DFT results

Formula  Space group  System  Functional  Remark  Result
tetragonal TeO2(110) grown on monoclinic SrGeO3(10-1)  -  -  r2SCAN+rVV10  -  closest atomic contact across the interface 2.05 Å
Mn2Zr2C3  C2/m, monoclinic  -  r2SCAN  -  shear modulus 126 GPa; Young modulus 297 GPa; Poisson ratio 0.18; volumetric mass density 6.35 g/cm^3; bulk modulus 153 GPa; universal anisotropy factor A_U 0.29
AlAuSc  P-62c, hexagonal  (10-10)-plane biaxial strain: +1.6%  r2SCAN  doubtful: the k-mesh, or the interpolation on it, may be too coarse  elastic strain energy 5.354 meV atom⁻¹
MoZr2HfN4  Pmmm, orthorhombic  -  SevenNet-0 (machine-learned potential)  -  formation enthalpy -1.3 eV atom⁻¹